Simulation summary

a (100)-oriented olivine-type Mg2SiS4 surface was studied in the study of adsorption in HSE06+D4 (starting from r2SCAN's structures), where its H adsorption energy (HSE06+D4) equals 2.15 eV. Mg5Au4Zn in P4/mmm, no. 123 was studied in r2SCAN (remark: metallic, and in good metals electrons carry most of the heat), where its B/G equals 2.47, its longitudinal acoustic velocity equals 3.73 km/s, its speed of sound (transverse waves) equals 1.91 km/s, its Debye-averaged speed of sound equals 2.14 km/s, its ΘD equals 246 K and its minimum lattice thermal conductivity equals 0.63 W m-1 K-1. Cu4HfTe4 in I-42m, no. 121 was studied in r2SCAN, where its crystallographic density Dx equals 7.055 g/cm3, its average nearest-neighbour interatomic distance equals 2.613 Å, its unit-cell edge length a equals 6.012 Å, its c-axis lattice parameter equals 12.28 Å and its average of the 10 shortest interatomic distances from the Hf site equals 2.866 Å. Sc2MgZrRh4 in R-3m was studied in r2SCAN, where its electron occupation of the 3d subshell per scandium atom equals 1.8, its occupied Sc 3d band center relative to the Fermi level equals -2.75 eV, its electron occupation of the 4d subshell per zirconium atom equals 2.9, its occupied Zr 4d band center relative to the Fermi level equals -3.24 eV, its electron occupation of the 4d subshell per rhodium atom equals 8.5 and its occupied Rh 4d band center relative to the Fermi level equals -2.96 eV. CeHgV2O8 in I-4m2 was studied in r2SCAN shifted to the HSE06 gap, where its direct optical absorption onset E_onset at 1 μm⁻¹ equals 3.19 eV, its calculated onset–gap separation (E_onset − E_gap) equals 0.02 eV, its direct optical absorption onset E_onset at 10 μm⁻¹ equals 3.25 eV, its 589 nm absorption coefficient due to k-conserving transitions equals 0.00 per μm and its ideal solar cell efficiency η (thickness L = 0.5 μm, direct absorption) equals 2.8 %. NiCuZn2 in P4/mmm, no. 123 was studied in r2SCAN, where its rigidity modulus equals 44.7 GPa, its Young modulus equals 122 GPa, its lateral contraction ratio ν equals 0.36, its crystallographic density Dx equals 8.73 g/cm3, its bulk modulus under hydrostatic loading equals 149 GPa and its elastic anisotropy (universal index) equals 7.1. Ba4(CN2)N2 in Pnma was studied in r2SCAN, where its magnetization M equals 0.00 μB/atom. Zn_V in D022 VAl3 in I4/mmm, no. 139 (sublattice concentration 1/9) was studied in PET-OMAD-S (machine-learned potential), where its substitutional energy equals 1.57 eV. BaRh4Si4 in I4/m, no. 87 was studied in r2SCAN, where its real part of the relative permittivity at 633 nm equals -1.5 and its ε″(633 nm) equals 17. Within r2SCAN+rVV10, P21/c Ag2SiS3(10-1) on P21/m PbTi3O7(001) is found to have a separation work of 0.44 J m-2, a closest atomic contact across the interface of 2.38 Å and an interfacial dipole of -0.47 eV. Within PBEsol, MnFe2Pt8 in C2/m, no. 12 is found to have a heat of formation of -0.19 eV/atom. Within r2SCAN, O3-NaRhO2 is found to have a crystallographic density Dx of 6.12 g/cm3, an energy above the convex hull of competing phases of -80 meV per atom and a cohesive energy of 4.40 eV/atom. Within HSE06, Sr2ZnS3 in Pnma, no. 62 is found to have a calculated Eg (direct) of 3.34 eV. RbAu4In6 in P-6m2, no. 187 was studied in r2SCAN, where its incompressibility equals 64 GPa. Pd_Au in Zr2AuAl2 in P4/mbm, no. 127 (sublattice concentration 1/8) was studied in r2SCAN, where its density of states within about 0.4 eV of the Fermi energy equals 0.388 states/eV per atom. Within r2SCAN+rVV10, RbHgICl2 in Pmmn, no. 59 is found to have an electron occupation of the 4p subshell per rubidium atom of 6.0, a VBM-referenced center of mass of the occupied Rb 4p partial DOS of -9.44 eV, an electron occupation of the 5d subshell per mercury atom of 9.9, a VBM-referenced center of mass of the occupied Hg 5d partial DOS of -5.73 eV, an electron occupation of the 5p subshell per iodine atom of 5.4 and a VBM-referenced center of mass of the occupied I 5p partial DOS of -0.96 eV. CuAgZnBr4 in P1 was studied in r2SCAN, where its cell volume per atom equals 28.0 Å3/atom. RbAgSnBi2 in I-4m2, no. 119 was studied in r2SCAN, where its crystallographic density Dx equals 7.13 g/cm3, its energy above the convex hull of competing phases equals 69 meV per atom, its cohesive energy equals 2.44 eV/atom and its N(EF) equals 0.13 per eV per atom. Within r2SCAN, SmCuPb in P63mc, no. 186 is found to have an unscreened free-carrier plasma energy ħω_p of 1.83 eV, an unscreened plasma energy (minimum over polarisation directions) of 1.24 eV, an energy of the lowest plasmon mode of 13.35 eV, a solar energy absorption of an opaque layer of 48 %, a luminous transmittance T_lum for a 10 nm thin film of 20 % and a spectral width of the indefinite-permittivity range of 0.00 eV. Within r2SCAN, Mg5PtAu4 in P4/mmm is found to have a mean Mg Bader volume of 5.5 Å³, a mean Pt Bader volume of 27.9 Å³ and a mean Au Bader volume of 28.8 Å³. N_S in CuPt2S4 in P2/m, no. 10 (Wyckoff 4o, x = 0.28, y = 0.27, z = 0.23, most favourable growth conditions for forming this defect) was studied in r2SCAN with HSE06 band edges, where its defect formation energy with EF halfway between the VBM and CBM equals 3.77 eV. WAl4 in Cm, no. 8 was studied in vdW-DF-cx, where its magnetization M equals 0.00 μB/atom. Pb3(AsO4)2 in P21/c, no. 14 was studied in r2SCAN, where its αh equals 6.36 and its effective longitudinal optical phonon frequency equals 37 meV. Within r2SCAN, MgYAg2 in Fm-3m, no. 225 is found to have an incompressibility of 72 GPa. MnFe2In in Fm-3m, no. 225 was studied in LAK (remark: not the ground state), where its heat of formation equals 0.31 eV/atom. Sb5Se5S2 in C2/m, no. 12 was studied in Meep, on r2SCAN+rVV10, where its wire-grid polarizer extinction ratio at 248 nm equals 22.8 dB and its TM transmittance of the wire-grid polarizer at 248 nm equals 47 %. Y2Ta2C3 in C2/m, no. 12 was studied in r2SCAN, where its mean imaginary part of the interband dielectric function from 800 to 2500 nm equals 20. AcFBrI in R3m, no. 160 was studied in HSEsol (remark: doubtful), where its orientationally averaged effective hole mass (harmonic average) equals 0.913 m0. Within r2SCAN, Sc4Rh2PdIn in R-3m, no. 166 is found to have a L* of 65, a CIELAB a* of 5, a b* coordinate in CIELAB colour space of 1 and a chroma in the CIE L*a*b* colour space of 5. Zr2N in P42/mnm, no. 136 was studied in r2SCAN, where its single-crystal elastic constant C11 equals 228 GPa, its single-crystal elastic constant C12 equals 207 GPa, its single-crystal elastic constant C13 equals 102 GPa, its single-crystal elastic constant C33 equals 381 GPa, its single-crystal elastic constant C44 equals 127 GPa and its single-crystal elastic constant C66 equals 122 GPa. Sr2Zn2Al in C2/m, no. 12 was studied in r2SCAN, where its magnetization M equals 0.04 μB/atom. Ni7Ga3 in C2/m was studied in MACE-MPA-0 (machine-learned potential), where its lowest zone-center optical phonon frequency (negative if imaginary) equals 90.49 cm⁻¹.